DFT (r2SCAN) gives W3C2 in P31m, no. 157 a unit cell volume (15 atoms) of 175.2 Å³.

r²SCAN+rVV10 gives CsErCdSe3 in Cmcm a unit cell volume of 733.4 Å³, a number of formula units Z of 4 and a volume per atom of 30.56 Å³.

MACE-MPA-0 (machine-learned potential) predicts that PuPt3 in P4/mmm (remark: not the ground state) has a unit cell volume (4 atoms) of 71.84 Å³ and a volume per atom of 17.96 Å³.

r²SCAN+U+rVV10 predicts that CaMn2I6 in P-31m has a unit cell volume (9 atoms) of 325.4 Å³.

MS1 predicts that Mo3Co2Cu3 in R32 (remark: doubtful: a missing or small moment may come from starting with too little spin, or none) has a unit cell volume (hexagonal axes) of 309.0 Å³ and a number of formula units Z of 3.

r²SCAN+U predicts that PdNiF4 in P21, no. 4 has a unit cell volume of 581.3 Å³ and a number of formula units Z of 8.

PBE+U predicts that Na6TiV2F18 in P-3m1 has a unit cell volume (Z = 1) of 378.5 Å³.

DFT (r2SCAN) predicts that Ge2Sb2Se5 in Cm has a unit cell volume (18 atoms) of 480.2 Å³ and a volume per atom of 26.68 Å³.

mBEEF gives Pb2CoSbO6 in Fm-3m (remark: doubtful: the cells may be in different spin or electronic states, so their differences needn't come from the stated change) a unit cell volume (Z = 4) of 507.3 Å³.

hybrid DFT (HSE06) gives ordered K1.75Li0.25O in P-43m, no. 215 a unit cell volume of 243.7 Å³ and a number of atoms in the cell of 12.

AM05 gives wurtzite cadmium telluride a unit cell volume (4 atoms) of 138.7 Å³.

PBEsol+D3(BJ) gives RbIO3 (rubidium iodate) in Pmn21, no. 31 a unit cell volume of 169.3 Å³ and a number of atoms in the cell of 10.